Simulation summary

amorphous Ge10Se76S14 (at.%) was studied in r2SCAN+rVV10 (remark: a learned potential made the glass), where its average Born effective charge of Ge equals 2.43 e, its average Born effective charge of S equals -0.81 e and its average Born effective charge of Se equals -0.17 e.
amorphous La2O3–HfO2–ZrO2–SiO2 (36.1 mol% La2O3, 31.3 mol% HfO2, 23.1 mol% ZrO2, 9.5 mol% SiO2) was studied in r2SCAN+rVV10 (remark: a learned potential made the glass), where its average Born effective charge of Hf equals 4.67 e, its average Born effective charge of La equals 4.15 e, its average Born effective charge of O equals -2.50 e, its average Born effective charge of Si equals 3.32 e and its average Born effective charge of Zr equals 4.88 e.
Within r2SCAN+rVV10, amorphous Ge33Te40Se27 (at.%) (remark: a learned potential made the glass) is found to have an average Born effective charge of Ge of 2.19 e, an average Born effective charge of Se of -1.70 e and an average Born effective charge of Te of -0.65 e.
amorphous Hf oxynitride with 48% N was studied in r2SCAN+rVV10 (remark: a learned potential made the glass), where its average Born effective charge of Hf equals 4.92 e, its average Born effective charge of N equals -3.37 e and its average Born effective charge of O equals -2.76 e.